First-principles data

- Ir3PdGe4 [Pm]: r2SCAN elastic stiffness constant C46 -4.1 GPa
- NdIr3B2 [P6/mmm]: r2SCAN elastic stiffness constant C11 457 GPa, elastic stiffness constant C12 120 GPa, elastic stiffness constant C13 224 GPa, elastic stiffness constant C33 254 GPa, elastic stiffness constant C44 133 GPa
- Sr3LaTi2O8 [P1]: r2SCAN+U elastic stiffness constant C11 190 GPa, elastic stiffness constant C12 80.3 GPa, elastic stiffness constant C13 103 GPa, elastic stiffness constant C22 199 GPa, elastic stiffness constant C23 100 GPa, elastic stiffness constant C33 236 GPa
- Ag3PdF6 [P21/c]: r2SCAN elastic stiffness constant C11 73.9 GPa, elastic stiffness constant C12 75.6 GPa, elastic stiffness constant C13 49.5 GPa, elastic stiffness constant C22 98.2 GPa, elastic stiffness constant C23 58.8 GPa, elastic stiffness constant C33 72.1 GPa
- NiP2S6 [C2]: r2SCAN+rVV10 elastic stiffness constant C46 -0.6 GPa
- Nb2V3P2 [C2/m]: r2SCAN elastic stiffness constant C44 134 GPa, elastic stiffness constant C55 107 GPa, elastic stiffness constant C66 137 GPa, elastic stiffness constant C15 9.3 GPa, elastic stiffness constant C25 13.4 GPa, elastic stiffness constant C35 -4.3 GPa
- HfZrCoAs [P2_1/m]: r2SCAN elastic stiffness constant C11 289 GPa, elastic stiffness constant C12 97.0 GPa, elastic stiffness constant C13 83.1 GPa, elastic stiffness constant C22 235 GPa, elastic stiffness constant C23 105 GPa, elastic stiffness constant C33 211 GPa
- α-NaMnO2 [C2/m]: r2SCAN+U elastic stiffness constant C11 149 GPa, elastic stiffness constant C12 64.8 GPa, elastic stiffness constant C13 45.9 GPa, elastic stiffness constant C22 348 GPa, elastic stiffness constant C23 57.3 GPa, elastic stiffness constant C33 192 GPa